DFT results

| Formula | Space group | Method | Result |
|---|---|---|---|
| C4H11NO4 | Pca21 | r²SCAN+rVV10 | shortest H–O distance 0.99 Å; shortest H–N distance 1.04 Å; shortest C–H distance 1.09 Å; shortest C–O distance 1.25 Å |
| ZrMnNiSi2 | I-4m2 | r2SCAN | shortest Si–Si bond length 2.31 Å; shortest Mn–Si distance 2.33 Å; shortest Ni–Si distance 2.33 Å; shortest Zr–Si distance 2.89 Å |
| UCl3·7H2O | P-1 | r²SCAN+rVV10 | shortest O–H distance 0.97 Å; shortest H–Cl distance 2.03 Å; shortest U–O distance 2.51 Å |
| Sr2CuTaS5 | Cmc21 | r2SCAN | shortest Cu–S distance 2.26 Å; shortest Ta–S distance 2.36 Å; shortest Sr–S distance 2.88 Å |
| C15H15NO4S | P-1 | r²SCAN+rVV10 | shortest H–N distance 1.01 Å; shortest C–H distance 1.08 Å; shortest C–O distance 1.23 Å; shortest C–N distance 1.37 Å; shortest C–C bond length 1.38 Å; shortest O–S distance 1.43 Å |
| TmMoO4F | C2/m | r2SCAN | shortest Mo–O distance 1.74 Å; shortest Tm–F distance 2.14 Å |
| Y2Ru2Al | Cmce | r2SCAN | shortest Ru–Al distance 2.48 Å; shortest Y–Ru distance 2.88 Å |
| BaMg3Rh2 | Cmcm | r2SCAN | shortest Mg–Rh distance 2.66 Å; shortest Ba–Mg distance 3.26 Å |